Simulation summary

[DFT-r2SCAN] NbTiCP [P6₃mc, no. 186]: states at the Fermi level per eV per atom of its element (Ti 3d) = 0.32, states at the Fermi level per eV per atom of its element (Nb 4d) = 0.36, states at the Fermi level per eV per atom of its element (C 2p) = 0.034, states at the Fermi level per eV per atom of its element (P 3p) = 0.048
[DFT-r2SCAN] Y5PdGa2 [Pbam]: states at the Fermi level per eV per atom of its element (Y 4d) = 0.70, states at the Fermi level per eV per atom of its element (Pd 4d) = 0.10, states at the Fermi level per eV per atom of its element (Ga 4s) = 0.015, states at the Fermi level per eV per atom of its element (Ga 4p) = 0.39
[DFT-r2SCAN] In₂Sc₄CN [P-3m1, no. 164]: states at the Fermi level per eV per atom of its element (Sc 3d) = 0.64, states at the Fermi level per eV per atom of its element (In 5s) = 0.053, states at the Fermi level per eV per atom of its element (In 5p) = 0.32, states at the Fermi level per eV per atom of its element (C 2p) = 0.016, states at the Fermi level per eV per atom of its element (N 2p) = 0.030
[DFT-r2SCAN] V6FeCo [Pm-3]: states at the Fermi level per eV per atom of its element (V 3d) = 0.60, states at the Fermi level per eV per atom of its element (Fe 3d) = 0.57, states at the Fermi level per eV per atom of its element (Co 3d) = 0.55
[DFT-r2SCAN] V₂CoS₄ [C2/m, no. 12]: states at the Fermi level per eV per atom of its element (Co 3d) = 0.084, states at the Fermi level per eV per atom of its element (V 3d) = 0.12, states at the Fermi level per eV per atom of its element (S 3p) = 0.018
[DFT-r2SCAN] Zn₉Ni₂Y [I4₁/amd, no. 141]: states at the Fermi level per eV per atom of its element (Y 4d) = 1.23, states at the Fermi level per eV per atom of its element (Ni 3d) = 0.88, states at the Fermi level per eV per atom of its element (Zn 3d) = 0.012
[DFT-r2SCAN] RhLa₂CaBa [P4/mmm, no. 123]: states at the Fermi level per eV per atom of its element (Ba 5d) = 0.98, states at the Fermi level per eV per atom of its element (Ca 3d) = 0.46, states at the Fermi level per eV per atom of its element (La 5d) = 0.87, states at the Fermi level per eV per atom of its element (La 4f) = 0.085, states at the Fermi level per eV per atom of its element (Rh 4d) = 0.19
[DFT-r2SCAN] Fe₆NbP₄ [P-6m2, no. 187]: states at the Fermi level per eV per atom of its element (Nb 4d) = 0.38, states at the Fermi level per eV per atom of its element (Fe 3d) = 0.33, states at the Fermi level per eV per atom of its element (P 3p) = 0.060
[DFT-r2SCAN] Mg₅Y₆Sb [Cmmm, no. 65]: states at the Fermi level per eV per atom of its element (Y 4d) = 1.23, states at the Fermi level per eV per atom of its element (Sb 5s) = 0.006, states at the Fermi level per eV per atom of its element (Sb 5p) = 0.15
[DFT-r2SCAN] Ga₆YCa₅ [Immm, no. 71]: states at the Fermi level per eV per atom of its element (Ca 3d) = 0.31, states at the Fermi level per eV per atom of its element (Y 4d) = 0.63, states at the Fermi level per eV per atom of its element (Ga 4s) = 0.042, states at the Fermi level per eV per atom of its element (Ga 4p) = 0.46
[DFT-r2SCAN] BiTi₂S [R-3m, no. 166]: states at the Fermi level per eV per atom of its element (Ti 3d) = 1.29, states at the Fermi level per eV per atom of its element (Bi 6s) = 0.011, states at the Fermi level per eV per atom of its element (Bi 6p) = 0.32, states at the Fermi level per eV per atom of its element (S 3p) = 0.025
[DFT-r2SCAN] SnIrTi₆ [Pm-3, no. 200]: states at the Fermi level per eV per atom of its element (Ti 3d) = 1.23, states at the Fermi level per eV per atom of its element (Ir 5d) = 0.30, states at the Fermi level per eV per atom of its element (Sn 5s) = 0.013, states at the Fermi level per eV per atom of its element (Sn 5p) = 0.15